First-principles data

CoIrSc2 [#123] by r2SCAN meta-GGA → total spin moment 0.26 μB/formula unit
OTi6 [#162] by r2SCAN meta-GGA → total spin moment 0.00 μB/formula unit
TiVCu3Pb3 [P4mm] by MS2 (remark: another spin order may be lower) → total spin moment 2.85 μB/formula unit
K2N2Si [#122] by r2SCAN meta-GGA → total spin moment 0.00 μB/formula unit